Compound & Space group & Case & Method & Remark & Result \\
\hline
ordered AlSb₀.₁₂₅As₀.₈₇₅ & F-43m & interstitial hydrogen atom (Hᵢ) & r²SCAN with HSE06 band edges & - & transition level above valence band (+1/-1) 0.67 eV; transition level below conduction band (+1/-1) 0.98 eV \\
ordered Mg₀.₇₅Zn₀.₂₅S & P-43m & zinc antisite on the sulfur site (ZnS) & DFT-HSE06 & further charges may be stable & transition level above valence band (0/-1) 3.84 eV; transition level below conduction band (0/-1) 0.26 eV \\
β-NaGaO₂ & - & magnesium incorporated on the gallium sublattice (MgGa) & DFT-HSE06 & further charges may be stable & transition level above valence band (+2/+1) 0.12 eV; transition level below conduction band (+2/+1) 4.54 eV; transition level above valence band (+1/0) 0.70 eV; transition level below conduction band (+1/0) 3.95 eV; transition level above valence band (0/-1) 1.22 eV; transition level below conduction band (0/-1) 3.44 eV \\
amorphous O₆₆.₆₇Ti₃₃.₃₃ & - & interstitial calcium atom (Caᵢ), site-to-site average & DFT-r2SCAN & the same calculation in HSE06 failed its lab check; a learned potential made the glass & transition level above valence band (+2/+1) 2.77 eV; transition level above valence band (+1/0) 2.94 eV \\